Task: estimate the DFT-PBE result for the cobalt phosphide Co₂P [Pnma].
Answer: unit cell volume (12 atoms) 127.4 Å³ and volume per atom 10.62 Å³

Q: What does PW91 give for ordered Ge₀.₇₅Si₀.₂₅ [P3m1]?
A: The cell volume (8 atoms) is 183.1 Å³ and the volume per atom is 22.89 Å³.

Q: What does DFT (r2SCAN) give for CsSc₂ZrAsTe₃ [R3m]?
A: The cell volume (hexagonal axes, 24 atoms) is 685.0 Å³.

Q: What does MACE-MPA-0 (machine-learned potential) give for the tungsten molybdenum silicide W₂MoSi₆ [C2/m]?
A: The conventional cell volume is 243.5 Å³, the number of formula units Z is 2 and the volume per atom is 13.53 Å³.

Q: What does DFT (r2SCAN) give for RbTlCa₆Nb₁₆O₃₂ [P1]?
A: The conventional cell volume is 740.9 Å³ and the number of formula units Z is 1.

Task: estimate the DFT (r2SCAN) result for the scandium iridium cobalt germanide ScIrCoGe [F4̄3m].
Answer: conventional cell volume (Z = 4) 230.9 Å³

Q: What does DFT (r2SCAN) give for AcFeIO₆ [P312]?
A: The volume of the unit cell (Z = 1) is 130.6 Å³.

Task: estimate the SCAN+rVV10 result for RbIrF6 [R-3m] (remark: doubtful).
Answer: unit cell volume (hexagonal axes) 369.8 Å³ and number of atoms in the cell 24

Task: estimate the DFT (LDA) result for Na4SSe [P4/mmm].
Answer: volume of the unit cell 138.4 Å³, number of formula units Z 1 and volume per atom 23.07 Å³

Q: What does PET-MAD-S 1.6 (machine-learned potential) give for CaZn₃Al₄ intermetallic [P4/mmm]?
A: The unit cell volume is 146.8 Å³ and the number of atoms in the cell is 8.

Task: estimate the DFT (r2SCAN) result for ordered Hf₀.₅Zr₀.₅O₂ [Cmmm].
Answer: volume of the unit cell (12 atoms) 151.7 Å³

Task: estimate the DFT (r2SCAN) result for ThNiPb [F-43m].
Answer: unit cell volume (Z = 4) 290.9 Å³

Task: estimate the r2SCAN+rVV10 result for AgOs2F12 [P-1].
Answer: cell volume 206.2 Å³ and number of atoms in the cell 15

Q: What does DFT (r2SCAN) give for half-Heusler LiAlGe?
A: The unit cell volume (Z = 4) is 212.6 Å³ and the volume per atom is 17.72 Å³.

Task: estimate the DFT-PBEsol result for the mercury zinc sulfide Hg₂ZnS₃ [I4̄m2].
Answer: cell volume V 279.0 Å³, number of atoms in the cell 12 and volume per atom 23.25 Å³

Task: estimate the DFT (r2SCAN) result for Y4Al2Te [I-42d].
Answer: unit cell volume (28 atoms) 762.2 Å³